Crystal, Space group, Method, Effective density of valence states at 300 K [per cm³], Distance to the next valence band of its spin [eV], Distance to the valence top of the other spin [eV]
V4(P4O13)(PO4)(P2O7), "P-1, triclinic", r²SCAN+U, 6.4e+20, 0.00, 1.73